Q: What does GGA-PBEsol give for TiNbZn₆ (P4/mmm, no. 123)?
A: The volume of the unit cell (8 atoms) is 115.6 Å³ and the volume per atom is 14.45 Å³.

Task: estimate the GGA-PBEsol result for fluorite-type PtGa2 (Fm-3m).
Answer: unit-cell volume (12 atoms) 207.3 Å³

Q: What does r2SCAN+U give for Na2Mn(CO3)2 (R-3m)?
A: The volume of the unit cell (hexagonal axes, Z = 3) is 370.3 Å³.

Task: estimate the GGA-PBEsol result for In2Al3N3P2 (R3m).
Answer: unit-cell volume (hexagonal axes) 475.5 Å³ and number of formula units Z 3

Task: estimate the r²SCAN result for Ru₂Zn₃Sn₂ (Pnma, no. 62).
Answer: unit cell volume (Z = 4) 467.6 Å³ and volume per atom 16.70 Å³

Q: What does PBE+U give for Eu₆Al₂₂Sn (Fm3̄m, no. 225)?
A: The conventional cell volume (Z = 4) is 2536 Å³ and the volume per atom is 21.86 Å³.

Q: What does r²SCAN give for TiSn4Ge3O12 (R-3)?
A: The volume of the conventional unit cell (hexagonal axes, 120 atoms) is 1876 Å³.

Q: What does r²SCAN give for Cs2Li2HfSe4 (C222)?
A: The cell volume (Z = 2) is 578.6 Å³.

Task: estimate the r²SCAN result for MnThN3 (Pm-3m).
Answer: cell volume V (Z = 1) 55.60 Å³ and volume per atom 11.12 Å³

Task: estimate the GGA-PBEsol result for Zr₂GeSiS₈ (Pmmm, no. 47).
Answer: unit cell volume 247.8 Å³ and number of atoms in the cell 12

Q: What does r²SCAN give for Sr₈Be₂GeSi₅B₄O₂₈ (P2, no. 3)?
A: The cell volume V (48 atoms) is 590.4 Å³ and the volume per atom is 12.30 Å³.

Q: What does GGA-PBEsol give for La₄Fe₃O₁₀ (I4/mmm, no. 139)?
A: The unit cell volume (34 atoms) is 404.4 Å³.

Task: estimate the PBE+U result for Cs₃Mn₈O₁₇ (C2/m, no. 12).
Answer: conventional cell volume (Z = 2) 762.7 Å³

Q: What does r²SCAN give for Li₂Th(CN₂)₃ (P3₁12, no. 151)?
A: The unit cell volume (36 atoms) is 463.7 Å³.

Task: estimate the GGA-PBEsol result for TaVO₅ (I4mm, no. 107).
Answer: unit cell volume (Z = 2) 237.7 Å³ and volume per atom 16.98 Å³

Task: estimate the HSE result for BaSrPb₄O₆ (Amm2, no. 38).
Answer: unit cell volume (24 atoms) 512.9 Å³ and volume per atom 21.37 Å³